Calculated properties

tetragonal W2AlB2 [P4/mbm, No. 127]
functional: r²SCAN
modulus of rigidity: 174 GPa
modulus of elasticity in tension: 439 GPa
Poisson ratio: 0.26
crystal density: 12.8 g/cc
incompressibility K: 304 GPa
Ranganathan–Ostoja-Starzewski anisotropy index: 0.24

triclinic Ba2MoF7 [P1, No. 1]
functional: r2SCAN+U
modulus of rigidity: 21.7 GPa
modulus of elasticity in tension: 57.6 GPa
Poisson ratio: 0.33
crystal density: 5.16 g/cc
incompressibility K: 54.0 GPa
Ranganathan–Ostoja-Starzewski anisotropy index: 0.96

tetragonal Fe3Co [P4/mmm, No. 123]
functional: r²SCAN
modulus of rigidity: 106 GPa
modulus of elasticity in tension: 270 GPa

cubic Sr2YAsO6 [Fm-3m, No. 225]
functional: r²SCAN
modulus of rigidity: 84.7 GPa
modulus of elasticity in tension: 216 GPa
Poisson ratio: 0.27
crystal density: 5.56 g/cc
incompressibility K: 159 GPa
Ranganathan–Ostoja-Starzewski anisotropy index: 0.32

tetragonal ScCuGa5 [P4/mmm, No. 123]
functional: r²SCAN
modulus of rigidity: 30.6 GPa
modulus of elasticity in tension: 81.9 GPa
Poisson ratio: 0.34
crystal density: 6.51 g/cc
incompressibility K: 85.5 GPa
Ranganathan–Ostoja-Starzewski anisotropy index: 0.56

rhombohedral Sr10N5BrCl4 [R-3m, No. 166]
functional: r²SCAN
modulus of rigidity: 32.4 GPa
modulus of elasticity in tension: 80.6 GPa
Poisson ratio: 0.24
crystal density: 4.16 g/cc
incompressibility K: 52.5 GPa
Ranganathan–Ostoja-Starzewski anisotropy index: 0.20

monoclinic Sr8AgZn2 [C2/m, No. 12]
functional: r²SCAN
modulus of rigidity: 8.5 GPa
modulus of elasticity in tension: 21.9 GPa
Poisson ratio: 0.29
crystal density: 3.52 g/cc
incompressibility K: 16.8 GPa
Ranganathan–Ostoja-Starzewski anisotropy index: 0.68

Sc2Pd2Al [Immm]
functional: r²SCAN
modulus of rigidity: 31.9 GPa
modulus of elasticity in tension: 87.6 GPa
Poisson ratio: 0.37
crystal density: 6.00 g/cc
incompressibility K: 115 GPa
Ranganathan–Ostoja-Starzewski anisotropy index: 4.4

monoclinic Ba2NdMoO6 [C2/m, No. 12]
functional: r2SCAN+U
modulus of rigidity: 45.0 GPa
modulus of elasticity in tension: 121 GPa
Poisson ratio: 0.35
crystal density: 6.47 g/cc
incompressibility K: 134 GPa
Ranganathan–Ostoja-Starzewski anisotropy index: 1.6

monoclinic Ca2PtSn [P2_1/m, No. 11]
functional: r²SCAN
modulus of rigidity: 11.4 GPa
modulus of elasticity in tension: 31.5 GPa
Poisson ratio: 0.38
crystal density: 5.99 g/cc
incompressibility K: 38.6 GPa

monoclinic La3Cu4Ge2 [C2/m, No. 12]
functional: r²SCAN
modulus of rigidity: 35.0 GPa
modulus of elasticity in tension: 91.4 GPa
Poisson ratio: 0.31
crystal density: 6.95 g/cc
incompressibility K: 77.0 GPa
Ranganathan–Ostoja-Starzewski anisotropy index: 0.26

monoclinic SrGe(AsO4)2 [C2/m, No. 12]
functional: r²SCAN
modulus of rigidity: 50.9 GPa
modulus of elasticity in tension: 124 GPa
Poisson ratio: 0.22
crystal density: 4.62 g/cc
incompressibility K: 64.5 GPa
Ranganathan–Ostoja-Starzewski anisotropy index: 0.89

V3W6Mo2 [C2/m]
functional: r²SCAN
modulus of rigidity: 120 GPa
modulus of elasticity in tension: 314 GPa
Poisson ratio: 0.31
crystal density: 14.4 g/cc
incompressibility K: 279 GPa
Ranganathan–Ostoja-Starzewski anisotropy index: 0.18

Sc2HfZn [P4/mmm]
functional: r²SCAN
modulus of rigidity: 48.7 GPa
modulus of elasticity in tension: 121 GPa
Poisson ratio: 0.25
crystal density: 6.62 g/cc
incompressibility K: 80.1 GPa
Ranganathan–Ostoja-Starzewski anisotropy index: 0.81

tetragonal LaNiZnN [P4/nmm, No. 129]
functional: r²SCAN
modulus of rigidity: 48.0 GPa
modulus of elasticity in tension: 127 GPa
Poisson ratio: 0.32
crystal density: 7.13 g/cc
incompressibility K: 117 GPa
Ranganathan–Ostoja-Starzewski anisotropy index: 0.05

AgMg3(CO3)4 [C2]
functional: r²SCAN
modulus of rigidity: 53.1 GPa
modulus of elasticity in tension: 136 GPa
Poisson ratio: 0.28
crystal density: 3.46 g/cc
incompressibility K: 98.4 GPa
Ranganathan–Ostoja-Starzewski anisotropy index: 1.1